DFT results

formula & symmetry & system & theory & remark & result & measured \\
\hline
N2 Sn1 Sr1 & Pna2$_1$, no. 33 & - & r2SCAN & - & net magnetic moment μ 0.0 μB/atom & - \\
N1 Na1 O3 & P$\bar{6}$2c, no. 190 & - & HSE06 & - & calculated bandgap energy 4.5 eV & - \\
orthorhombic BiTaO$_4$ & - & - & HSE06, on the structure from r2SCAN & - & optical dielectric constant ε$_∞$ calculated with HSE06 5.00 & - \\
NaSi2O4(OH) & P1 & - & r2SCAN & - & net magnetic moment μ 0.0 μB/atom & - \\
monoclinic GaAlO$_3$ & C2/m, no. 12 & -2% biaxial strain in the (001) plane & PBEsol & - & directionally averaged hole effective mass (harmonic mean) 2.801 m0; energy relative to the unstrained structure 9.500 meV atom⁻¹; mean in-plane normal stress in the tension-positive convention -7.205 GPa & - \\
Au1 F4 Na1 & I4/mcm, no. 140 & - & r2SCAN & - & D$_{calc}$ 5.98 g/cm^3; E$_{hull}$ (compound itself excluded from the hull) -98 meV atom⁻¹; E$_{coh}$ per atom 3.25 eV atom⁻¹ & density = 5.88 g/cm³ (KBrF4 type, powder, X-ray density) \\
As2 Au3 Cs1 K2 & R$\bar{3}$m, no. 166 & - & r2SCAN & - & net magnetic moment μ 0.0 μB/atom & - \\
C1 Ti2 Tl2 & P$\bar{3}$m1, no. 164 & - & r2SCAN & - & D$_{calc}$ 9.86 g/cm^3; E$_{coh}$ per atom 4.63 eV atom⁻¹; total density of states (TDOS) at E$_F$ 0.567 per eV per atom & - \\
ScWTcOs & F-43m & - & r2SCAN & - & E$_{hull}$ (compound itself excluded from the hull) -38 meV atom⁻¹; total density of states (TDOS) at E$_F$ 0.18 per eV per atom & - \\
Al1 Cl4 Li1 & I$\bar{4}$, no. 82 & - & r2SCAN+rVV10 & - & D$_{calc}$ 1.96 g/cm^3; E$_{coh}$ per atom 3.72 eV atom⁻¹ & - \\
Li2 Pd1 Si3 & P6$_3$/mmc, no. 194 & - & r2SCAN & - & net magnetic moment μ 0.0 μB/atom & - \\
O6 Ru1 Sr2 Zr1 & I4/m, no. 87 & - & PBEsol & - & net magnetic moment μ 0.2 μB/atom & - \\
half-Heusler YNiSb & - & +3.6% biaxial strain in the (001) plane, other dimensions held & PBEsol & doubtful: the gap is so narrow that the bands may be crossed or inverted & calculated E$_g$^dir 1.024 eV & - \\
cubic antiperovskite Sr$_3$NBi & - & - & PET-OMAD-S (machine-learned potential) & - & volume 28 Å^3/atom & - \\
Ca2 H7 Rh1 & Imm2, no. 44 & - & r2SCAN & - & net magnetic moment μ 0.0 μB/atom & - \\
As2 Cd1 & I4$_1$22, no. 98 & - & r2SCAN & - & E$_f$ -0.1 eV atom⁻¹ & formation enthalpy = -17.5 kJ/mol (tetragonal, 298 K) \\